| crystal | theory | unit cell volume (28 atoms) [Å³] |
|---|---|---|
| α-trisilicon tetranitride | SevenNet-0 (machine-learned potential) | 298.8 |